1. FeCo3Sn8 (P422): DFT (PBEsol) unit cell volume (12 atoms) 212.8 Å³
2. beta-Fe2PO5: r2SCAN meta-GGA (remark: not the ground state) cell volume 358.4 Å³, number of atoms in the cell 32
3. MgS (R3m): r2SCAN meta-GGA conventional cell volume (hexagonal axes) 1084 Å³, number of formula units Z 24
4. ilmenite MgTiO3: DFT (PBEsol) conventional cell volume (hexagonal axes) 306.0 Å³, number of atoms in the cell 30
5. Ti2V2GeSi (P4mm): PET-OMat-S (machine-learned potential) cell volume V (6 atoms) 89.32 Å³, volume per atom 14.89 Å³
6. hexagonal ZrNbN2 (P-6): DFT (PBEsol) cell volume 143.2 Å³, number of atoms in the cell 12
7. orthorhombic In4GaAsSb4 (Imm2): r2SCAN meta-GGA volume of the conventional unit cell 650.7 Å³, number of formula units Z 2
8. tetragonal YPS (P4/nmm): DFT (PBEsol) cell volume 111.9 Å³, number of formula units Z 2
9. rock-salt SnTe (Fm-3m): PET-OMat-S (machine-learned potential) unit cell volume 262.7 Å³, number of atoms in the cell 8
10. triclinic CuC2NH5I (P-1): HSE06+D3 unit cell volume (Z = 2) 223.8 Å³, volume per atom 11.19 Å³
11. cubic Ni7Zn (Fm-3m): DFT (PBEsol) unit cell volume (32 atoms) 339.2 Å³, volume per atom 10.60 Å³
12. rhombohedral CdHgSe2 (R3m): MACE-MPA-0 (machine-learned potential) volume of the unit cell (hexagonal axes) 737.6 Å³, number of formula units Z 6
13. orthorhombic Sr2YScPt4Zn2 (C222): r2SCAN+rVV10 conventional cell volume (20 atoms) 434.2 Å³, volume per atom 21.71 Å³
14. Mg3(BO3)F3 (P63/m): r2SCAN meta-GGA unit-cell volume (Z = 2) 207.4 Å³
15. monoclinic Zn3In2Te6 (C2): r2SCAN meta-GGA conventional cell volume (22 atoms) 710.6 Å³, volume per atom 32.30 Å³
16. monoclinic TiSnF8 (P21): r2SCAN+U+rVV10 unit cell volume 604.0 Å³, number of atoms in the cell 40
17. tetragonal ordered Hf0.25Ti0.75N (I4/mmm): HSE06 hybrid DFT unit cell volume 159.3 Å³, number of atoms in the cell 16
18. CsSbF4 (Pmmn): r2SCAN+rVV10 unit cell volume 301.9 Å³, number of formula units Z 2
19. orthorhombic Ge2C3 (Imma): HSE06+D3(BJ) cell volume (Z = 4) 234.1 Å³
20. monoclinic Na4RuIrO6 (C2): DFT (PBEsol) unit cell volume (24 atoms) 268.2 Å³
21. cubic PtSnS (P213): CHGNet 0.3.0 (machine-learned potential) cell volume (Z = 4) 241.8 Å³
22. trigonal RbK3SeSO6 (P3m1): r2SCAN meta-GGA unit cell volume (Z = 1) 231.4 Å³
23. LuScO2 (R-3m): r2SCAN meta-GGA unit cell volume (hexagonal axes, 12 atoms) 190.3 Å³
24. LaSn6Ru3IrTe6 (R-3): r2SCAN meta-GGA unit cell volume (hexagonal axes) 2511 Å³, number of formula units Z 6